Task: estimate the r2SCAN result for Os2LaBaN4 (I4/mmm, tetragonal).
Answer: total spin moment per formula unit 0.00 μB

Task: estimate the r2SCAN result for Ni3CdB (Pm-3m).
Answer: total magnetic moment per formula unit 0.00 μB

Q: What does HSE06 give for plumbous oxide (Im-3, cubic)?
A: The total magnetic moment per formula unit is 0.00 μB.

Task: estimate the r2SCAN result for NiBaAs (P6_3/mmc, hexagonal) (remark: the magnetic order is undecided).
Answer: magnetic moment 0.23 μB per formula unit

Q: What does r2SCAN+rVV10 give for Nd2B2C2TeSe (Aea2) (remark: 4f moments left out)?
A: The magnetic moment per formula unit is 0.00 μB.

Q: What does r2SCAN+rVV10 give for Ag2FePd3 (P4/mmm, tetragonal) (remark: another spin order may be lower)?
A: The net moment is 3.95 μB per formula unit.

Q: What does r2SCAN give for Ni4CoSr (P-6m2, hexagonal) (remark: another spin order may be lower)?
A: The magnetic moment is 3.88 μB/formula unit.

Q: What does r2SCAN give for NiMn2Sr2Sb4 (P4mm, tetragonal)?
A: The magnetic moment per formula unit is 0.00 μB.

Task: estimate the r2SCAN result for Al3Pt2La5 (Cmcm, orthorhombic).
Answer: net magnetic moment 0.00 μB/formula unit

Task: estimate the r2SCAN result for CuCoZr2Ge2 (P2_1/m, monoclinic).
Answer: total spin moment 0.00 μB/formula unit

Task: estimate the r2SCAN+rVV10 result for HfZnS3 (P3m1, trigonal).
Answer: total magnetic moment 0.00 μB per formula unit

Task: estimate the r2SCAN+U result for BaMnPO4F2 (P2_1/c, monoclinic).
Answer: net magnetic moment 0.00 μB/formula unit